DFT results

[r²SCAN] BaMg2CoH8 in P-3m1: volume-specific absorption cross-section σ_abs/V of a small sphere in H₂O (400–700 nm) = 6.3 μm²/μm³, volume-specific absorption cross-section σ_abs/V of a small sphere in H₂O (700–1350 nm) = 29 μm²/μm³